## bismuth scandium tantalum oxide (BiSc2TaO8) (#65)
r2SCAN results
E above hull: 59 meV atom⁻¹
cohesive energy: 6.18 eV/atom
mass per unit volume: 6.80 g/cm³
formation energy per atom including spin-orbit coupling: -2.724 eV/atom

## Y-La compound YLa (#187)
PBEsol results
formation energy: 0.0 eV/atom

## CdZn7Se8 (F-43m), N on Se's site, site 16e at 0.87 0.87 0.87, in the growth that favours it most
r²SCAN with HSE06 band edges results
defect formation energy E^f for a mid-gap Fermi level: 1.96 eV

## TaNb (Cmmm)
r2SCAN results
formation energy: 0.0 eV/atom

## Ga2O2NCl5(010) (#2)
r²SCAN+rVV10 results
surface ionisation energy: 7.9 eV

## Ca2AlCrO5 (Ima2), at 300 K
r²SCAN+U results
median mean free path of heat-carrying phonons: 24 nm
v_median of heat-carrying phonons: 4.0 km s⁻¹
median τph (heat carriers): 4.9 ps

## Co-In compound CoIn2 (#123)
r2SCAN results
volume-normalised absorption cross-section of a small spherical particle in water over 400–700 nm: 13 μm²/μm³
volume-normalised absorption cross-section of a small spherical particle in water over 700–1350 nm: 4.1 μm²/μm³

## barium strontium silver germanide (BaSrAgGe3) (#69)
r2SCAN results
wavelength of the reflectance dip: 410 nm
reflectivity at the bottom of the spectral dip: 38 %

## Bi2SnS4 (C2/m)
HSE06 results
computed Eg^dir: 1.14 eV
bandgap calculated with spin–orbit coupling (SOC): 0.46 eV
computed lowest direct energy gap with spin–orbit effects: 0.74 eV
lab value: Bi2SnS4 (hexagonal): band gap 0.54 eV

## Ta2PtSe4S2 (#12)
r²SCAN+rVV10 results
bare conduction-electron plasma energy Ep: 2.26 eV
lowest of the three principal unscreened plasma energies: 0.19 eV
lowest plasmon energy: 21.37 eV
solar absorptance at zero transmittance: 65 %
daylight transmission at 10 nm thickness: 47 %
energy width ΔE of the hyperbolic window: 0.71 eV

## zirconium telluride (Zr3Te2) (#139)
LDA results
bulk modulus B0: 61 GPa

## Hf-Cu-Au compound Hf2Cu3Au (#99)
r2SCAN results
absorptive part of the interband relative permittivity at 3 eV: 13
absorptive part of the interband relative permittivity at 5 eV: 12